crystal, symmetry, case, method, remark, result, observed
potassium sodium iron oxide (K2NaFeO3), Cmme, "(101) face, KFe-terminated, with 2 O beneath, from the bulk band edges", HSE06, -, surface electron affinity 0.2 eV, -
cubic RbMnCl3(211) slab, -, "terminated by a half layer of Cl, with RbMnCl beneath, from the bulk band edges", r²SCAN+U, -, surface electron affinity 3.0 eV, -
K2SnCl4·H2O(001) slab, Pnma, "terminated by 2 Cl, with 2 K beneath, from the bulk band edges", HSE06, -, surface electron affinity 1.8 eV, -
Sr2OPo(001) slab, P4/nmm, thickness t = 9.5 Å, PBEsol, -, surface electron affinity 2.2 eV, -
La4N2S3(101) slab, Pnnm, "terminated by S (out of LaS), with La (out of LaS) and La beneath, from the bulk band edges", HSE06, -, surface electron affinity 3.6 eV, -
RbK2TbV2O8, P-3m1, "(01-11) surface, ending in half a plane of Rb over KO, from the bulk band edges", r2SCAN, 4f levels left out, surface electron affinity 1.4 eV, -
cesium bismuth oxide (Cs3BiO3), P2_13, "(110) face, O-terminated, with CsO2 beneath, from the bulk band edges", r²SCAN+rVV10, -, surface electron affinity 0.6 eV, -
B-type Tb2Si2O7(01-1) slab, -, "O-terminated, with TbO2 beneath, from the bulk band edges", r2SCAN, 4f levels left out, surface electron affinity 1.4 eV, -
lanthanum gadolinium oxide (La15GdO24), C2, "(001) face, LaO2-terminated, with O beneath, from the bulk band edges", HSE06, -, surface electron affinity 0.1 eV, -
C-type Sc2O3(201) slab, -, "O-terminated, with Sc, ScO2, 2 O and O beneath, from the bulk band edges", r2SCAN, -, surface electron affinity 2.2 eV, -
Ag3AsSe4(100) slab, Pmn2_1, thickness t = 11.9 Å, r2SCAN, -, surface electron affinity 4.3 eV, -
chalcopyrite MgSnP2(001) slab, -, "terminated by a half layer of P, with MgSn beneath, from the bulk band edges", HSE06, -, surface electron affinity 3.8 eV, -
IrF4, Fdd2, "(010) surface, 16.7 Å film", r2SCAN, -, surface electron affinity 7.1 eV, -
strontium copper oxide (Sr3Cu2O5), Immm, "(001) face, O-terminated, with Sr beneath, from the bulk band edges", r2SCAN, -, surface electron affinity 1.9 eV, -
ordered Mg0.2Cd0.4Hg0.4Se(100) slab, I-4m2, thickness t = 6.5 Å, WC, -, surface electron affinity 4.2 eV, -
SnO2, Fd-3m, "(001) surface, 4.5 Å film", LAK, -, surface electron affinity 4.8 eV, SnO2 (P42/mnm): surface electron affinity 4.9 eV
Pb3S2I2, -, "(110)-oriented slab, approximately 12 Å thick, indexed in the ordered unit cell, with Sr on the outermost Pb sites", PBEsol, -, electron affinity 3.9 eV, -
Sr2ZnAsN, P21/m, "(001) surface, ending in Sr over As, from the bulk band edges", HSE06, -, surface electron affinity 1.0 eV, -
KCoP3O9(11-20) slab, P-6c2, "terminated by 2 O (out of 5 O), with a half layer of P2O4, O, P, 3 O (out of 5 O) and P beneath, from the bulk band edges", r²SCAN+U, -, surface electron affinity 2.4 eV, -
yttrium tungsten boride (YWB4), Pbam, "(010) face, B-terminated, with B and Y beneath, from the bulk band edges", r2SCAN, -, surface electron affinity 4.2 eV, -
yttrium zinc sulfide (Y2ZnS4), Pnma, "(110) face, terminated by 2 S, with ZnS2 beneath, from the bulk band edges", r2SCAN, -, surface electron affinity 3.9 eV, -
calcium yttrium copper sulfide (CaYCuS3), Cmcm, "(001) face, terminated by a half layer of CaCuS, with S beneath, from the bulk band edges", HSE06, -, surface electron affinity 3.3 eV, -
cesium palladium hydride (Cs2PdH4), P4_2/mnm, "(101) face, Cs-terminated, with 2 H beneath, from the bulk band edges", r²SCAN+rVV10, -, surface electron affinity 0.9 eV, -
strontium calcium tin telluride (Sr2CaSnTe4), P2/m, "(111) face, Sr2CaSnTe4-terminated, with Sr2CaSnTe4 beneath, from the bulk band edges", HSE06, -, surface electron affinity 2.3 eV, -